Task: estimate the LDA result for zinc-blende cadmium(II) telluride.
Answer: cell volume V (Z = 4) 262.1 Å³

Q: What does AM05 give for tetragonal GeNi$_{2}$O$_{4}$ in I-42m?
A: The cell volume V is 176.6 Å³ and the number of atoms in the cell is 14.

Task: estimate the r²SCAN result for monoclinic Ti$_{3}$ON in C2/m.
Answer: cell volume V (Z = 4) 223.6 Å³ and volume per atom 11.18 Å³

Task: estimate the r²SCAN result for monoclinic Ga$_{35}$CrN$_{36}$ in Cm.
Answer: cell volume V (144 atoms) 1640 Å³

Q: What does r2SCAN+rVV10 give for tetragonal GeIr$_{2}$O$_{7}$ in P4$_{2}$/mnm?
A: The cell volume V (Z = 4) is 422.0 Å³ and the volume per atom is 10.55 Å³.

Task: estimate the PET-OMAD-S (machine-learned potential) result for tetragonal AuCu$_{2}$Al in P4/mmm.
Answer: cell volume V 53.89 Å³ and number of formula units Z 1

Task: estimate the PET-OMAD-S (machine-learned potential) result for monoclinic HfZr$_{3}$Pd$_{4}$Ge$_{4}$ in Cm.
Answer: cell volume V 413.6 Å³, number of atoms in the cell 24 and volume per atom 17.23 Å³

Q: What does LDA give for PbP in R3m?
A: The cell volume V (hexagonal axes, 12 atoms) is 320.7 Å³.